Computed values

Formula  Method  Remark  Refractive index (633 nm)
non-crystalline Zn–In–Ga–O (30.4 at.% Zn, 9.7 at.% In, 6 at.% Ga and 53.9 at.% O)  r2SCAN with HSE06's shift  a learned potential made the glass  2.085
non-crystalline In–Sn–Ga–O (28.4 at.% In, 5.4 at.% Sn, 5.1 at.% Ga and 61.1 at.% O)  r2SCAN with HSE06's shift  a learned potential made the glass  2.107
non-crystalline Sn–In–Ga–O (16.2 at.% Sn, 14.3 at.% In, 6.2 at.% Ga and 63.2 at.% O)  r2SCAN with HSE06's shift  a learned potential made the glass  2.051
non-crystalline SiN0.235 (density 2.563 g/cm³)  r2SCAN with HSE06's shift  a learned potential made the glass; this method failed a lab check: refractive index  3.918
non-crystalline Ga–Sn–Zn–O (15.6 at.% Ga, 14.1 at.% Sn, 9.4 at.% Zn and 60.9 at.% O)  r2SCAN with HSE06's shift  a learned potential made the glass  1.996
non-crystalline Sn–In–Ga–O (22.4 at.% Sn, 7.5 at.% In, 5.7 at.% Ga and 64.5 at.% O)  r2SCAN with HSE06's shift  a learned potential made the glass  2.082
amorphous In38Zn38Al24 oxide  r2SCAN with HSE06's shift  a learned potential made the glass  1.972
amorphous Si81K13Ti6 oxide  r2SCAN with HSE06's shift  a learned potential made the glass  1.493